{"compound": "Cu3Zn2", "space_group": "Fdd2", "method": "r2SCAN", "perceptual lightness L*": 84, "a* coordinate in CIELAB color space": 2, "CIELAB b* (+ yellow, − blue)": 3, "metric chroma C*_ab": 3}
{"compound": "MgPd2Te", "space_group": "P4/mmm", "method": "r2SCAN", "perceptual lightness L*": 74, "a* coordinate in CIELAB color space": 0.00, "CIELAB b* (+ yellow, − blue)": 0.00, "metric chroma C*_ab": 1}
{"compound": "AuSb3", "space_group": "Cmmm", "method": "r²SCAN+rVV10", "perceptual lightness L*": 96, "a* coordinate in CIELAB color space": 0.00, "CIELAB b* (+ yellow, − blue)": 1, "metric chroma C*_ab": 1}
{"compound": "LaAgSbO", "space_group": "P4/nmm", "method": "r2SCAN", "perceptual lightness L*": 49, "a* coordinate in CIELAB color space": -2, "CIELAB b* (+ yellow, − blue)": -23, "metric chroma C*_ab": 23}